{"formula": "ScMgRhIn3", "sg": "Pmma", "xc": "r2SCAN", "spectral width of the hyperbolic regime [eV]": 0.00, "⟨ε2^inter⟩ (800–2500 nm)": 34}
{"formula": "NbW5", "sg": "Cmmm", "xc": "r2SCAN", "ρ(300 K) [uOhm cm]": 5}
{"formula": "CaLaPd2As2", "sg": "P-3m1", "case": "in the unit cell of BaLaPd2As2", "xc": "HSE06", "computed bandgap [eV]": 0.0}
{"formula": "Rh2AgSn2", "sg": "P4/mbm", "xc": "r2SCAN", "reflectivity for light of wavelength 450 nm [%]": 44, "reflectivity for light of wavelength 550 nm [%]": 46, "reflectivity for light of wavelength 633 nm [%]": 48, "reflectivity for light of wavelength 650 nm [%]": 48}